Simulation summary

a-Ge–As–Se (41 at.% Ge, 25 at.% As and 34 at.% Se) / r²SCAN+rVV10 (remark: a learned potential made the glass) / density (d): 4.856 g/cc / modulus of elasticity in tension: 36.081 GPa / mean coordination: 3.077 / mean nearest-neighbour bond distance: 2.469 Å / ΔE_form: -0.041 eV atom⁻¹
Hf5C4O (C2/m, No. 12) / r2SCAN meta-GGA / theoretical density: 12.83 g/cc / decomposition energy (negative if stable): 15 meV per atom / crystal binding energy relative to isolated atoms: 7.98 eV atom⁻¹ / density of states at the Fermi level: 0.22 per eV per atom
CaZnCdSO6 (R3) / HSE06 hybrid DFT / theoretical density: 5.375 g/cc / mean NN distance: 1.821 Å / cell length a: 5.344 Å / c-axis lattice parameter: 12.96 Å / average distance from the S site to its 6 nearest neighbors: 1.671 Å
a-SiYAlON (19.1 at.% Si, 16.6 at.% Y, 4.9 at.% Al, 37.4 at.% O and 22 at.% N) / a learned potential / mass per unit volume: 3.927 g/cc / total atomic number density: 77.442 atoms/nm³ / average cation coordination: 5.070
YB4 (P4/mbm) / r²SCAN+rVV10 / theoretical density: 4.35 g/cc / decomposition energy (negative if stable): -121 meV per atom / crystal binding energy relative to isolated atoms: 6.58 eV atom⁻¹ / density of states at the Fermi level: 0.10 per eV per atom; vs expt.: density 4.32 g/cm³ (tetragonal, calculated from lattice parameters)
MnRuSb2 (Pnnm, No. 58) / r²SCAN+rVV10 / theoretical density: 8.47 g/cc / crystal binding energy relative to isolated atoms: 4.14 eV atom⁻¹ / density of states at the Fermi level: 0.424 per eV per atom
Hf2CoAl3 (P6_3/mmc, No. 194) / r2SCAN meta-GGA / theoretical density: 8.56 g/cc / decomposition energy (negative if stable): 2 meV per atom / crystal binding energy relative to isolated atoms: 5.25 eV atom⁻¹ / density of states at the Fermi level: 0.49 per eV per atom
ZnAl4ON4 (R3m, No. 160) / r2SCAN meta-GGA / theoretical density: 3.82 g/cc / decomposition energy (negative if stable): 43 meV per atom / crystal binding energy relative to isolated atoms: 5.40 eV atom⁻¹